Simulation summary

We ran SCAN+rVV10 on NaVN2 (Fd-3m) and found that its conventional cell volume is 544.0 Å³ and its number of atoms in the cell is 32.
We ran optB86b-vdW on CsNdCuTe3 (Cmc2_1) and found that its conventional cell volume is 1612 Å³ and its number of atoms in the cell is 48.
When FeAl (P2_1/m) is calculated with r²SCAN, the conventional cell volume is 101.7 Å³ and the number of formula units Z is 4.
When V2SiC (P6_3/mmc) is calculated with r²SCAN, the conventional cell volume is 89.36 Å³ and the number of formula units Z is 2.
We ran LDA on Mo5Cr11 (Pm) and found that its conventional cell volume (16 atoms) is 196.3 Å³.
We ran r2SCAN+U on VSi(BO3)2 (R-3) and found that its conventional cell volume (hexagonal axes, 30 atoms) is 253.5 Å³ and its volume per atom is 8.450 Å³.
When BaRh2Sb (R-3m) is calculated with MACE-MPA-0 (machine-learned potential), the conventional cell volume (hexagonal axes) is 308.5 Å³ and the number of atoms in the cell is 12.
When Ba2Ir2Al7Sn (P2/m) is calculated with HSE, the conventional cell volume (Z = 1) is 261.3 Å³.
When SrCu3Ru4O12 (Im-3) is calculated with r²SCAN, the conventional cell volume (40 atoms) is 412.4 Å³ and the volume per atom is 10.31 Å³.
When NiCoO2 (P4/mmm) is calculated with r2SCAN+U+rVV10, the conventional cell volume is 37.32 Å³ and the number of atoms in the cell is 4.
When Mn3SnAs (P-4m2) is calculated with HSE, the conventional cell volume is 113.1 Å³ and the number of formula units Z is 1.
We ran r²SCAN on ThCd3 (P6_3/mmc) and found that its conventional cell volume is 198.7 Å³ and its number of atoms in the cell is 8.
We ran Hartree-Fock+SOC on KRb3Sr4As4 (I4mm) and found that its conventional cell volume (24 atoms) is 1051 Å³.
When YSc2In3Se6 (C2/m) is calculated with r2SCAN+SOC, the conventional cell volume is 636.3 Å³ and the number of atoms in the cell is 24.
We ran LDA on Rb3Ag3As2 (R-3m) and found that its conventional cell volume (hexagonal axes) is 655.6 Å³ and its number of atoms in the cell is 24.
We ran r²SCAN on Zr10Ga3Sb3 (P-62m) and found that its conventional cell volume (Z = 1) is 342.2 Å³.